monoclinic ULa2Tl3Se6 (C2/m)
functional: r²SCAN+rVV10
formation energy from the elements: -1.49 eV atom⁻¹

RbNaTiF6 (P312)
functional: r2SCAN meta-GGA
theoretical direct band gap: 5.66 eV

tetragonal strontium stannate (I4/mcm)
functional: r2SCAN meta-GGA
VB1–VB2 splitting: 0.00 eV

3C-SiC (001)/VPt3 interface
functional: r²SCAN with HSE06 band edges
remark: this method failed its lab check
n-type Schottky barrier: 0.84 eV
p-type Schottky barrier: 1.38 eV

triclinic Cu2C3S3 (P-1), Ir substituting for Cu (site 1 of 3), 1 in 8
functional: r2SCAN meta-GGA
unit-cell parameter a: 3.912 angstrom
lattice parameter b: 8.212 angstrom
c: 8.467 angstrom
average distance from the dopant site to its 4 nearest neighbors: 2.252 angstrom
volume change per atom: 1.332 %

orthorhombic AlGaMnTe4 (Pmn21)
functional: r²SCAN+rVV10
formation energy from the elements: -0.46 eV atom⁻¹

tetragonal IrRh3Y2P4 (P-4m2)
functional: r2SCAN meta-GGA
yttrium electric field gradient (Vzz): 0.46 ×10²¹ V/m²

monoclinic NbGaPbO5 (C2/c)
functional: r2SCAN meta-GGA
6s-projected electron count per Pb site in the occupied bands: 1.9
lead 6s band centre (filled states only, valence band top at zero): -5.54 eV
6p-projected electron count per Pb site in the occupied bands: 0.8
lead 6p band centre (filled states only, valence band top at zero): -3.43 eV
4s-projected electron count per Ga site in the occupied bands: 0.5
gallium 4s band centre (filled states only, valence band top at zero): -6.24 eV

C8H5F3N2 (P32)
functional: r²SCAN+rVV10
mean atoms-in-molecules (AIM) charge on C: 0.35 e
mean atoms-in-molecules (AIM) charge on H: 0.16 e
mean atoms-in-molecules (AIM) charge on N: -0.80 e
mean atoms-in-molecules (AIM) charge on F: -0.67 e

CaCrO4 (I41/amd), start: HSE06
functional: GW (G0W0 from HSE06)
theoretical band gap Eg: 5.22 eV

monoclinic C17H14ClN3O4 (C2/c)
functional: r²SCAN+rVV10
energy above the ground-state hull: 438 meV atom⁻¹
E_coh: 4.94 eV atom⁻¹
mass density: 1.59 g cm⁻³

tetragonal ScY2La9 (P4/mmm)
functional: r2SCAN meta-GGA
G: 20.0 GPa
modulus of elasticity in tension: 47.6 GPa
ν: 0.19
mass density: 5.55 g cm⁻³
modulus of hydrostatic compression: 25.5 GPa
universal anisotropy index A^U: 0.66

CdSiP2 (I-42d), +0.75% biaxial strain in the (001) plane
functional: DFT (PBEsol)
mean atomic volume: 21.1 Å^3/atom

Sr2SnH8 (C2/m)
functional: HSE06+BSE
binding energy E_bind of the lowest momentum-direct exciton: 0.695 eV
refractive index at 589 nm including excitonic effects: 2.214

orthorhombic In2O2F6 (Fmmm)
functional: HSE06 hybrid DFT
theoretical direct band gap: 4.28 eV

monoclinic Zr2Sc6N (C2/c)
functional: r2SCAN meta-GGA
Sc 3d partial density of states at the Fermi level per eV per Sc atom: 0.68
Zr 4d partial density of states at the Fermi level per eV per Zr atom: 0.75
N 2p partial density of states at the Fermi level per eV per N atom: 0.053